At the DFT (r2SCAN) level, Na3CrV3S8 [R3m, rhombohedral] shows a formation enthalpy of -1.25 eV atom⁻¹.
At the SOGGA level, Hf4Si2CP [P-3m1] shows a formation enthalpy of -0.88 eV atom⁻¹.
At the AM05 level, WPt3Zn2 [P4/mmm] shows a formation enthalpy of -0.46 eV atom⁻¹.
According to DFT (r2SCAN), YSc22MoSe24S24 [P1] has a formation enthalpy of -1.65 eV atom⁻¹.
At the DFT (r2SCAN) level, TiMoN2 [R-3m] shows a formation enthalpy of -1.08 eV atom⁻¹.
According to r²SCAN+SOC, Ti6SnBi2 [P-62m, hexagonal] has a formation enthalpy of -0.18 eV atom⁻¹.
According to DFT (r2SCAN), Mo2Ru5AlB2 [P4/mbm, tetragonal] has a formation enthalpy of -0.40 eV atom⁻¹.
At the r²SCAN+U level, Ni17O4(AsO6)2(AsO4)4 [P2/m, monoclinic] shows a formation enthalpy of -1.37 eV atom⁻¹.
At the DFT (r2SCAN) level, CuBF4 [P2_1/c, monoclinic] shows a formation enthalpy of -2.41 eV atom⁻¹.
According to DFT (r2SCAN), BaAu3GaS4 [C2/c, monoclinic] has a formation enthalpy of -0.85 eV atom⁻¹.
At the r²SCAN+U level, Sr4AlMoO8 [Cmmm] shows a formation enthalpy of -3.02 eV atom⁻¹.
At the RPA@r²SCAN level, zinc blende TaC shows a formation enthalpy of -0.10 eV atom⁻¹. Measurements on TaC (rock-salt, Fm-3m) find a formation enthalpy of -144.8 kJ/mol, or -0.7504 eV/atom (298 K).